DFT results

r²SCAN predicts that NiPd₄Ag (P4/mmm, #123) has an interband imaginary permittivity ε″ at 0.5 eV of 88, an interband imaginary permittivity ε″ at 0.75 eV of 57, an interband imaginary permittivity ε″ at 1 eV of 43, an interband imaginary permittivity ε″ at 1.25 eV of 30, an interband imaginary permittivity ε″ at 1.5 eV of 25 and an interband imaginary permittivity ε″ at 2 eV of 16. r²SCAN predicts that Nb4NiB (P4/mcc) has an interband imaginary permittivity ε″ at 3 eV of 18 and an interband imaginary permittivity ε″ at 5 eV of 11. r²SCAN predicts that Ti₃Rh₂Cu (Cmmm, #65) has an interband imaginary permittivity ε″ at 3 eV of 16 and an interband imaginary permittivity ε″ at 5 eV of 13. r²SCAN gives Pt₂Cu₃Zn₆ (P1, #1) an interband imaginary permittivity ε″ at 3 eV of 10 and an interband imaginary permittivity ε″ at 5 eV of 6.9. r²SCAN predicts that Mg₆Al₇ (R3̄m, #166) has an interband imaginary permittivity ε″ at 0.5 eV of 205, an interband imaginary permittivity ε″ at 0.75 eV of 104, an interband imaginary permittivity ε″ at 1 eV of 78, an interband imaginary permittivity ε″ at 1.25 eV of 58, an interband imaginary permittivity ε″ at 1.5 eV of 42 and an interband imaginary permittivity ε″ at 2 eV of 20. r²SCAN gives BaCu4As3 (P4/mmm) an interband imaginary permittivity ε″ at 0.5 eV of 43, an interband imaginary permittivity ε″ at 0.75 eV of 16, an interband imaginary permittivity ε″ at 1 eV of 14, an interband imaginary permittivity ε″ at 1.25 eV of 21, an interband imaginary permittivity ε″ at 1.5 eV of 14 and an interband imaginary permittivity ε″ at 2 eV of 6.2. r²SCAN predicts that Co₄Ga₃Al (P4/mmm, #123) has an interband imaginary permittivity ε″ at 0.5 eV of 21, an interband imaginary permittivity ε″ at 0.75 eV of 22, an interband imaginary permittivity ε″ at 1 eV of 22, an interband imaginary permittivity ε″ at 1.25 eV of 22, an interband imaginary permittivity ε″ at 1.5 eV of 19 and an interband imaginary permittivity ε″ at 2 eV of 16. r²SCAN predicts that ZnAl14Si (Amm2) has an interband imaginary permittivity ε″ at 3 eV of 6.6 and an interband imaginary permittivity ε″ at 5 eV of 1.3. r²SCAN predicts that La₂MgPd₃Si₄ (P4̄m2, #115) has an interband imaginary permittivity ε″ at 0.5 eV of 55, an interband imaginary permittivity ε″ at 0.75 eV of 25, an interband imaginary permittivity ε″ at 1 eV of 23, an interband imaginary permittivity ε″ at 1.25 eV of 18, an interband imaginary permittivity ε″ at 1.5 eV of 16 and an interband imaginary permittivity ε″ at 2 eV of 16. r²SCAN predicts that Ti₃Ir₂Au₃ (P6̄2m, #189) has an interband imaginary permittivity ε″ at 0.5 eV of 70, an interband imaginary permittivity ε″ at 0.75 eV of 47, an interband imaginary permittivity ε″ at 1 eV of 39, an interband imaginary permittivity ε″ at 1.25 eV of 34, an interband imaginary permittivity ε″ at 1.5 eV of 28 and an interband imaginary permittivity ε″ at 2 eV of 25. r²SCAN+rVV10 predicts that CaF (P4/nmm, #129) has an interband imaginary permittivity ε″ at 0.5 eV of 0.11, an interband imaginary permittivity ε″ at 0.75 eV of 0.18, an interband imaginary permittivity ε″ at 1 eV of 0.24, an interband imaginary permittivity ε″ at 1.25 eV of 0.27, an interband imaginary permittivity ε″ at 1.5 eV of 0.30 and an interband imaginary permittivity ε″ at 2 eV of 0.47. r²SCAN predicts that Fe₂VSn (Fm3̄m, #225) has an interband imaginary permittivity ε″ at 3 eV of 15 and an interband imaginary permittivity ε″ at 5 eV of 8.7. r²SCAN gives La2HfIn9 (P4/mmm) an interband imaginary permittivity ε″ at 3 eV of 11 and an interband imaginary permittivity ε″ at 5 eV of 8.7. r²SCAN gives Ca₃Pd₃Ga₂ (Cmcm, #63) an interband imaginary permittivity ε″ at 0.5 eV of 80, an interband imaginary permittivity ε″ at 0.75 eV of 61, an interband imaginary permittivity ε″ at 1 eV of 41, an interband imaginary permittivity ε″ at 1.25 eV of 28, an interband imaginary permittivity ε″ at 1.5 eV of 22 and an interband imaginary permittivity ε″ at 2 eV of 12. r²SCAN predicts that Pt₉Si₂Sb (P4/mmm, #123) has an interband imaginary permittivity ε″ at 3 eV of 24 and an interband imaginary permittivity ε″ at 5 eV of 9.6. r²SCAN gives TaNi₆Ga (P6̄m2, #187) an interband imaginary permittivity ε″ at 0.5 eV of 53, an interband imaginary permittivity ε″ at 0.75 eV of 61, an interband imaginary permittivity ε″ at 1 eV of 59, an interband imaginary permittivity ε″ at 1.25 eV of 38, an interband imaginary permittivity ε″ at 1.5 eV of 33 and an interband imaginary permittivity ε″ at 2 eV of 32. r²SCAN gives CaPdPtSi₂ (I4̄m2, #119) an interband imaginary permittivity ε″ at 0.5 eV of 56, an interband imaginary permittivity ε″ at 0.75 eV of 49, an interband imaginary permittivity ε″ at 1 eV of 38, an interband imaginary permittivity ε″ at 1.25 eV of 22, an interband imaginary permittivity ε″ at 1.5 eV of 16 and an interband imaginary permittivity ε″ at 2 eV of 11. r²SCAN predicts that CaRhIr2Al4 (R-3m) has an interband imaginary permittivity ε″ at 3 eV of 10 and an interband imaginary permittivity ε″ at 5 eV of 5.2. r²SCAN predicts that ScHf₂Ni₄Ge₂Si₂ (Immm, #71) has an interband imaginary permittivity ε″ at 0.5 eV of 28, an interband imaginary permittivity ε″ at 0.75 eV of 25, an interband imaginary permittivity ε″ at 1 eV of 21, an interband imaginary permittivity ε″ at 1.25 eV of 20, an interband imaginary permittivity ε″ at 1.5 eV of 21 and an interband imaginary permittivity ε″ at 2 eV of 19. r²SCAN gives ZnIn4 (I4/mmm) an interband imaginary permittivity ε″ at 3 eV of 3.4 and an interband imaginary permittivity ε″ at 5 eV of 0.76. r²SCAN gives Hf₃TaRu₂ (P4/mmm, #123) an interband imaginary permittivity ε″ at 0.5 eV of 51, an interband imaginary permittivity ε″ at 0.75 eV of 22, an interband imaginary permittivity ε″ at 1 eV of 26, an interband imaginary permittivity ε″ at 1.25 eV of 32, an interband imaginary permittivity ε″ at 1.5 eV of 29 and an interband imaginary permittivity ε″ at 2 eV of 23. r²SCAN predicts that LaNi₂In₃ (P6/mmm, #191) has an interband imaginary permittivity ε″ at 3 eV of 13 and an interband imaginary permittivity ε″ at 5 eV of 8.9. r²SCAN+rVV10 predicts that NiPd₃Te₈ (C2/m, #12) has an interband imaginary permittivity ε″ at 3 eV of 6.9 and an interband imaginary permittivity ε″ at 5 eV of 3.8. r²SCAN predicts that Sr₂Pd₄InSn₃ (P4̄m2, #115) has an interband imaginary permittivity ε″ at 3 eV of 5.2 and an interband imaginary permittivity ε″ at 5 eV of 5.9. r²SCAN predicts that Li₃PrSb₂ (P3̄m1, #164) has an interband imaginary permittivity ε″ at 0.5 eV of 0.08, an interband imaginary permittivity ε″ at 0.75 eV of 0.04, an interband imaginary permittivity ε″ at 1 eV of 3.2, an interband imaginary permittivity ε″ at 1.25 eV of 11, an interband imaginary permittivity ε″ at 1.5 eV of 12 and an interband imaginary permittivity ε″ at 2 eV of 13. r²SCAN predicts that WNiP₈ (P3̄1c, #163) has an interband imaginary permittivity ε″ at 0.5 eV of 22, an interband imaginary permittivity ε″ at 0.75 eV of 23, an interband imaginary permittivity ε″ at 1 eV of 34, an interband imaginary permittivity ε″ at 1.25 eV of 28, an interband imaginary permittivity ε″ at 1.5 eV of 33 and an interband imaginary permittivity ε″ at 2 eV of 22. r²SCAN predicts that Sc₃AgGa₂ (P4/mmm, #123) has an interband imaginary permittivity ε″ at 3 eV of 14 and an interband imaginary permittivity ε″ at 5 eV of 8.3. r²SCAN gives ErFe₄B (P6/mmm, #191) an interband imaginary permittivity ε″ at 0.5 eV of 61, an interband imaginary permittivity ε″ at 0.75 eV of 42, an interband imaginary permittivity ε″ at 1 eV of 39, an interband imaginary permittivity ε″ at 1.25 eV of 34, an interband imaginary permittivity ε″ at 1.5 eV of 29 and an interband imaginary permittivity ε″ at 2 eV of 22. r²SCAN+rVV10 predicts that SrCuBi₂ (I4/mmm, #139) has an interband imaginary permittivity ε″ at 3 eV of 13 and an interband imaginary permittivity ε″ at 5 eV of 6.6. r²SCAN predicts that Sc₅MgPd₄ (P4/mmm, #123) has an interband imaginary permittivity ε″ at 0.5 eV of 49, an interband imaginary permittivity ε″ at 0.75 eV of 24, an interband imaginary permittivity ε″ at 1 eV of 18, an interband imaginary permittivity ε″ at 1.25 eV of 11, an interband imaginary permittivity ε″ at 1.5 eV of 9.6 and an interband imaginary permittivity ε″ at 2 eV of 7.5. r²SCAN predicts that Ni3Pt4Si (I4/mmm) has an interband imaginary permittivity ε″ at 3 eV of 15 and an interband imaginary permittivity ε″ at 5 eV of 6.0. r²SCAN predicts that Nb₂AuC (R3̄m, #166) has an interband imaginary permittivity ε″ at 0.5 eV of 25, an interband imaginary permittivity ε″ at 0.75 eV of 41, an interband imaginary permittivity ε″ at 1 eV of 34, an interband imaginary permittivity ε″ at 1.25 eV of 33, an interband imaginary permittivity ε″ at 1.5 eV of 26 and an interband imaginary permittivity ε″ at 2 eV of 16.